DFT results

With PBEsol+DMFT, we obtain for Ti3In (Pmmn) a coefficient of the T-linear term in the electronic heat capacity of 10.064 mJ/(mol K²).

Calculations on Sc5Hf3N8 (R-3m) with r²SCAN, quasi-harmonic to first order, at constant pressure, with the electrons' part, if any yield a r2SCAN isobaric heat capacity at 300 K of 310 J/(mol K).

Calculations on Ti2FeCoSb2 (I-42d) with PBEsol+DMFT yield a coefficient of the T-linear term in the electronic heat capacity of 30.972 mJ/(mol K²).

With r²SCAN+rVV10, we obtain for SnO (Pmn21) a CV at 50 K of 12.8 J/(mol K), a CV at 100 K of 23.6 J/(mol K), a CV at 200 K of 36.4 J/(mol K), a CV at 298 K of 42.4 J/(mol K), a CV at 600 K of 47.8 J/(mol K) and a CV at 1000 K of 49.0 J/(mol K). Measurements on SnO (P4/nmm) find a heat capacity of 44.31 J/(mol K) (298 K).